Calculated properties

compound  symmetry  functional  result
KLaZrTiO6  I-4  DFT (r2SCAN)  volume of the conventional unit cell 257.6 Å³; number of atoms in the cell 20; volume per atom 12.88 Å³
VRe7 intermetallic  P4/mmm, tetragonal  hybrid DFT (HSE06)  volume of the conventional unit cell 115.5 Å³; number of formula units Z 1
Li2Mg2Mn3As4 (lithium magnesium manganese arsenide)  I-42m, tetragonal  DFT (r2SCAN)  volume of the conventional unit cell 444.4 Å³; number of formula units Z 2
CsTiVF6 (cesium titanium vanadium fluoride)  Imma, orthorhombic  r2SCANh  volume of the conventional unit cell (Z = 4) 587.9 Å³
MgNiSnO4 (magnesium nickel tin oxide)  Imma, orthorhombic  DFT (r2SCAN)  volume of the conventional unit cell (28 atoms) 320.0 Å³
V2W intermetallic  I4/mmm, tetragonal  r2SCAN+SOC  volume of the conventional unit cell (Z = 2) 84.35 Å³
ordered WS0.25Se1.75  P3m1, trigonal  GFN1-xTB (tight binding)  volume of the conventional unit cell (12 atoms) 222.3 Å³
HfNiRhIn intermetallic  F-43m, cubic  HISS  volume of the conventional unit cell (Z = 4) 254.5 Å³
NbSe2Cl2  C2/m  r2SCAN+D4  volume of the conventional unit cell 476.2 Å³; number of atoms in the cell 20
Pd7PtIn4  P-1  SevenNet-0 (machine-learned potential)  volume of the conventional unit cell (12 atoms) 205.8 Å³
ZrSeS  P2/m, monoclinic  DFT-LDA  volume of the conventional unit cell (Z = 2) 134.4 Å³
TiSnO4 (titanium tin oxide)  P-421m, tetragonal  r2SCAN+rVV10  volume of the conventional unit cell 134.2 Å³; number of atoms in the cell 12